r2SCAN+rVV10 gives SrCd2Sb2 (P-3m1) a formation energy from the elements of -0.64 eV per atom.
DFT-r2SCAN gives TlHF₃ (C2/c) a formation energy from the elements of -1.84 eV per atom.
DFT-HSE06 gives SrLaAlGeO₆ (F4̄3m) a formation energy from the elements of -2.87 eV per atom.
DFT-r2SCAN gives HfNbCoSi₂ (C2/m) a formation energy from the elements of -0.76 eV per atom.
DFT-r2SCAN gives LaRuRh₂B (P4/mmm) a formation energy from the elements of -0.53 eV per atom.
optB86b-vdW predicts that L12 TaRh₃ has a formation energy from the elements of -0.62 eV per atom.
DFT-r2SCAN predicts that Al₄Si₃O₁₂ (P2₁2₁2) has a formation energy from the elements of -3.10 eV per atom.
DFT-r2SCAN gives Ni₂₉Al₅P₅ (P4mm) a formation energy from the elements of -0.44 eV per atom.